{"formula": "Sr5Mo2N7", "sg": "P-1", "case": "(101)-oriented surface", "xc": "r²SCAN", "surface energy per unit area [J m-2]": 0.84}
{"formula": "ErCo2B2", "sg": "I4/mmm", "case": "(116)-oriented surface, spin polarization neglected", "xc": "r²SCAN", "surface energy per unit area [J m-2]": 2.35}
{"formula": "Cu2CdSiSe2S2", "sg": "Pmn2_1", "case": "(230)-oriented surface", "xc": "r²SCAN", "surface energy per unit area [J m-2]": 0.36}
{"formula": "Nb6Mn5Ru", "sg": "Immm", "case": "(001)-oriented surface, 6.5 Å thick", "xc": "HISS", "remark": "doubtful: it includes the strain energy of another functional's geometry", "surface energy per unit area [J m-2]": 1.41}
{"formula": "Tb2Zn2Ga3", "sg": "Cmcm", "case": "(190)-oriented surface", "xc": "r²SCAN", "surface energy per unit area [J m-2]": 1.20}
{"formula": "Zr3S4", "sg": "Cmmm", "case": "(010)-oriented surface", "xc": "r²SCAN", "surface energy per unit area [J m-2]": 0.61}
{"formula": "NaLuS2", "sg": "R-3m", "case": "(10-14) surface, ending in S over NaLu", "xc": "r²SCAN", "surface energy per unit area [J m-2]": 0.53}
{"formula": "L12 Ni3Ge", "sg": "Pm-3m", "case": "(110)-oriented surface, spin polarization neglected", "xc": "GGA-PBEsol", "surface energy per unit area [J m-2]": 2.35}
{"formula": "W2Co3Si", "sg": "P63/mmc", "case": "(10-10) surface", "xc": "r²SCAN", "surface energy per unit area [J m-2]": 2.91}
{"formula": "BeSiN2", "sg": "P3m1", "case": "(01-11) surface", "xc": "r²SCAN", "remark": "may be polar", "surface energy per unit area [J m-2]": 2.36}
{"formula": "BaMgMnF7", "sg": "P2_1/c", "case": "(12-1)-oriented surface, 4 F termination above F", "xc": "r2SCAN+U", "surface energy per unit area [J m-2]": 0.49}
{"formula": "Ta2N3", "sg": "P-4m2", "case": "(100)-oriented surface", "xc": "r²SCAN", "surface energy per unit area [J m-2]": 1.98}
{"formula": "Ir2ZnAl", "sg": "Fm-3m", "case": "(110)-oriented surface, 12.7 Å thick", "xc": "HSE", "remark": "doubtful: it includes the strain energy of another functional's geometry", "surface energy per unit area [J m-2]": 2.40}
{"formula": "Ti2Pd2In", "sg": "P4/mbm", "case": "(100)-oriented surface, 7.4 Å thick", "xc": "r²SCAN", "surface energy per unit area [J m-2]": 1.83}
{"formula": "Mg9Be", "sg": "Pmmn", "case": "(010) surface", "xc": "r²SCAN", "surface energy per unit area [J m-2]": 0.60}
{"formula": "PbMg12Cd3Te16", "sg": "I-43m", "case": "(110)-oriented surface", "xc": "r²SCAN", "surface energy per unit area [J m-2]": 0.31}
{"formula": "Cr3RhN", "sg": "Pm-3m", "case": "(100) surface, no spin", "xc": "r²SCAN", "surface energy per unit area [J m-2]": 2.51}
{"formula": "Pb2Se5", "sg": "C2", "case": "(201) surface", "xc": "r2SCAN+rVV10", "surface energy per unit area [J m-2]": 0.31}
{"formula": "Bi6IrO12", "sg": "R-3", "case": "(21-31)-oriented surface", "xc": "GGA-PBEsol", "surface energy per unit area [J m-2]": 0.46}
{"formula": "Sc6ZnAl5", "sg": "Cmmm", "case": "(010)-oriented surface, 7.1 Å thick", "xc": "HSE", "remark": "doubtful: it includes the strain energy of another functional's geometry", "surface energy per unit area [J m-2]": 1.44}
{"formula": "Mn2CoSi", "sg": "P4/nmm", "case": "(113)-oriented surface", "xc": "r²SCAN", "surface energy per unit area [J m-2]": 1.89}
{"formula": "CrCo4", "sg": "I4/m", "case": "(312)-oriented surface", "xc": "r²SCAN", "surface energy per unit area [J m-2]": 2.48}
{"formula": "TaW2MoP4", "sg": "P-6m2", "case": "(11-20)-oriented surface, 8.1 Å thick", "xc": "SOGGA", "remark": "doubtful: it includes the strain energy of another functional's geometry", "surface energy per unit area [J m-2]": 2.86}
{"formula": "Mg5Ag3", "sg": "I4/mcm", "case": "(210) surface", "xc": "r²SCAN", "surface energy per unit area [J m-2]": 0.99}
{"formula": "PbSnSe2", "sg": "P4/nmm", "case": "(100)-oriented surface, 8.7 Å thick", "xc": "r²SCAN", "remark": "doubtful: this method may have relaxed the cell to another structure than the given one", "surface energy per unit area [J m-2]": 0.20}
{"formula": "Ta4NiB", "sg": "P4/mcc", "case": "(221)-oriented surface, spin polarization neglected", "xc": "r²SCAN", "remark": "perhaps lowered by a distortion", "surface energy per unit area [J m-2]": 3.13}
{"formula": "MnCoAl", "sg": "I4mm", "case": "(105)-oriented surface", "xc": "r²SCAN", "surface energy per unit area [J m-2]": 2.02}
{"formula": "Ti6VO12", "sg": "P1", "case": "(111) surface", "xc": "r²SCAN", "surface energy per unit area [J m-2]": 0.96}
{"formula": "Rh3CuAl4", "sg": "P4/mmm", "case": "(001)-oriented surface", "xc": "r²SCAN", "surface energy per unit area [J m-2]": 1.89}
{"formula": "Ni2AuCu8", "sg": "C2/m", "case": "(001) surface, 11.0 Å film", "xc": "EAM (force field)", "surface energy per unit area [J m-2]": 1.85}
{"formula": "Pr12MgNi6", "sg": "Im-3", "case": "(321)-oriented surface, spin polarization neglected", "xc": "r²SCAN", "surface energy per unit area [J m-2]": 0.94}
{"formula": "MgTiN2", "sg": "R-3m", "case": "(10-14)-oriented surface", "xc": "r²SCAN", "surface energy per unit area [J m-2]": 1.21}